First-principles data

According to DFT-r2SCAN, a (021)-oriented orthorhombic Ti2HfO surface [#65] (outermost layer Ti, subsurface HfO) has a work function of 3.79 eV.
At the DFT-r2SCAN level, a (110)-oriented tetragonal Zn4ScLa3 surface [#123] (12.3 Å thick layer) shows a work function of 3.15 eV.
At the DFT-r2SCAN level, a (0001)-oriented rhombohedral Fe2Gd5B6 surface [#166] (outermost layer half a layer of Gd, subsurface 2 Gd) shows a work function of 2.95 eV.
According to DFT-r2SCAN, a (001)-oriented tetragonal Al4ScY3 surface [#123] (outermost layer Al, subsurface Y, Al, Y, Al and Sc) has a work function of 3.88 eV.
According to DFT-r2SCAN, a (100)-oriented tetragonal ordered NbGe0.5Si0.5Sb surface [#115] (outermost layer NbGeSb, subsurface NbSiSb) has a work function of 4.34 eV.
According to BEEF-vdW, the (100) surface of Ti2WGe2 [P4/mbm] (13.2 Å film) has a work function of 4.43 eV.
According to DFT-PBEsol, a (110)-oriented tetragonal CoFe4Ge surface [#123] has a work function of 4.83 eV.
According to DFT-r2SCAN, a (10-10)-oriented trigonal Ga2Rh3Ni surface [#164] (outermost layer RhGa, subsurface NiRh) has a work function of 4.50 eV.
At the DFT-r2SCAN level, a (001)-oriented tetragonal YC2 surface [#139] (outermost layer C, subsurface Y) shows a work function of 4.22 eV.
According to r2SCAN+SOC, a (100)-oriented tetragonal InRh3 surface [#139] (3.9 Å thick layer) has a work function of 4.68 eV.
At the N12 level, a (100)-oriented slab of RhY2Si2 (film thickness ~13 Å, plane indexed on the ordered lattice, La replacing the outermost Y atoms) shows a work function of 2.54 eV.
At the DFT-r2SCAN level, a (211)-oriented cubic Cu7LaO12 surface [#204] (outermost layer O, subsurface 2 Cu (out of LaCu3) and O) shows a work function of 6.41 eV.
According to DFT-r2SCAN, the (100) surface of WBe22 [Fd-3m] (ending in half a plane of Be over Be) has a work function of 4.89 eV.
According to DFT-r2SCAN, a (10-12)-oriented trigonal AlRu3Cr2 surface [#164] has a work function of 4.69 eV.
At the DFT-r2SCAN level, a (111)-oriented cubic HoB6 surface [#221] (outermost layer 3 B, subsurface Ho) shows a work function of 4.23 eV. When HoB6 (Pm-3m) is measured, the work function is 3.42 eV (Richardson constant 13.9 A/cm2K2).
According to r2SCAN+rVV10, a (10-10)-oriented NiAs-type LaI surface (outermost layer I, subsurface 2 La) has a work function of 2.64 eV.